Simulation summary

1. Ca₅Ge₂Te₂ in Cmce: r2SCAN+rVV10 shifted to the HSE06 gap theoretical onset above band gap 0.15 eV, onset of direct absorption at 10 per μm 1.94 eV, direct absorption at 589 nm 7.4 per μm, efficiency of an ideal solar cell 0.5 μm thick by direct absorption 26.5 %
2. LiCu₂TaSe₄ in P4̄2m: r2SCAN+rVV10 shifted to the HSE06 gap theoretical onset above band gap 0.67 eV, onset of direct absorption at 10 per μm 3.34 eV, direct absorption at 589 nm 0.00 per μm, efficiency of an ideal solar cell 0.5 μm thick by direct absorption 3.3 %
3. KVH₂Cl₈ in P1̄: r2SCAN+rVV10 shifted to the HSE06 gap theoretical onset above band gap 0.01 eV, onset of direct absorption at 10 per μm 2.02 eV, direct absorption at 589 nm 22 per μm, efficiency of an ideal solar cell 0.5 μm thick by direct absorption 23.9 %
4. BaCuScS₃ in Cmcm: r2SCAN shifted to the HSE06 gap theoretical onset above band gap 0.69 eV, onset of direct absorption at 10 per μm 3.19 eV, direct absorption at 589 nm 0.14 per μm, efficiency of an ideal solar cell 0.5 μm thick by direct absorption 11.5 %